First-principles data

compound, symmetry, case, method, remark, thermoelectric power at 900 K and a carrier density of 1e+18 cm⁻³ [μV K⁻¹], thermoelectric power at 900 K and a carrier density of 1e+19 cm⁻³ [μV K⁻¹], thermoelectric power at 900 K and a carrier density of 1e+20 cm⁻³ [μV K⁻¹], thermoelectric power at 900 K and a carrier density of 1e+21 cm⁻³ [μV K⁻¹]
InScF6, R-3, holes in the valence band, r2SCAN with spin–orbit coupling, "The holes are so heavy that they may hop rather than move in bands, which the calculation assumes", 926, 728, 529, 331
Bi2Sr2O5, Pnma, electron transport, r2SCAN with spin–orbit coupling, -, -721, -523, -325, -134
SrThBr6, Pmma, holes, r2SCAN with spin–orbit coupling, -, 728, 529, 333, 151
cobalt arsenide sulfide, P213, electron transport, HSE06 with spin–orbit coupling, -, -814, -616, -418, -226
zinc carbodiimide, I-42d, holes in the valence band, HSE06 with spin–orbit coupling, -, 820, 621, 423, 226
Na2SiO2(OH)2·4H2O, P-1, holes, HSE06 with spin–orbit coupling, "The holes are so heavy that they may hop rather than move in bands, which the calculation assumes", 860, 662, 464, 266
Sn5SeS4, C2/m, electron transport, HSE06 with spin–orbit coupling, -, -17, -44, -149, -69
β-K2SO4-type dibarium silicate, -, holes in the valence band, r2SCAN with spin–orbit coupling, -, 838, 640, 442, 242